Simulation summary

Q: What does r²SCAN+rVV10 give for orthorhombic Tl2GeTe3 (Pnma)?
A: The theoretical band gap is 0.54 eV.